First-principles data

Sc3Co2Si7 [#65]
functional: r2SCAN meta-GGA
heat of formation: -0.58 eV atom⁻¹

Cs2Al2O(OH)6 [#41]
functional: r2SCAN meta-GGA
hole effective mass along [010]: 16 m_e
m*h,∥c: 19 m_e
hole effective mass along the a axis: 46 m_e

RaHg5 [#191]
functional: r2SCAN meta-GGA
ħω_p (intraband, unscreened): 4.59 eV
smallest eigenvalue of the unscreened plasma frequency tensor: 3.62 eV
lowest-energy plasmon: 6.52 eV
plasmonic quality factor −ε1/ε2 at 633 nm: 0.07
solar absorptance αs (opaque): 38 %
T_lum (film thickness 10 nm): 34 %

Rb2CaH4 [#139]
functional: r2SCAN meta-GGA
avg. Bader vol. (Rb): 30.8 Å3
avg. Bader vol. (Ca): 14.3 Å3
avg. Bader vol. (H): 17.8 Å3

AgBSe2 [#2]
functional: r2SCAN+rVV10 shifted to the HSE06 gap
static refractive index n(0): 2.48
ion-clamped dielectric constant: 6.14
refractive index at 589 nm: 2.79
optical birefringence (λ → ∞): 0.278
birefringence (λ = 589 nm): 0.638
photon energy at which the direct absorption coefficient reaches 1 μm⁻¹: 1.72 eV

KCsLi2S2 [#99]
functional: AM05
theoretical minimum vertical band gap: 2.703 eV

Ti3Ni12Al [#123]
functional: r2SCAN meta-GGA
plasma frequency: 2.28 eV
Fermi velocity vF (rms): 2.47 ×10⁵ m/s
resistivity–mean free path product (ρλ): 32.2 ×10⁻¹⁶ Ω m²
lowest plasma frequency ωp: 2.01 eV
ωp,max: 2.40 eV
product of resistivity and electron mean free path along the most favourable axis: 29.1 ×10⁻¹⁶ Ω m²

Sr3Te4O11 [#2]
functional: r2SCAN meta-GGA
position of the strongest infrared absorption band: 554 cm⁻¹
integrated intensity of the strongest infrared absorption band: 1556 km/mol
sum of infrared (IR) band intensities: 11082 km/mol
highest LO frequency of the IR-active modes: 794 cm⁻¹